DFT results

Task: estimate the DFT-r2SCAN result for trigonal scandium tellurate [P321] (at a temperature of 600 K).
Answer: 50% thermal conductivity accumulation frequency at 100 nm grain size 71 cm^-1 and 90% thermal conductivity accumulation frequency at 100 nm grain size 230 cm^-1

Q: What does DFT-r2SCAN give for half-Heusler BiNiDy (at a temperature of 300 K)?
A: The 50% thermal conductivity accumulation frequency at 100 nm grain size is 76 cm^-1 and the 90% thermal conductivity accumulation frequency at 100 nm grain size is 121 cm^-1.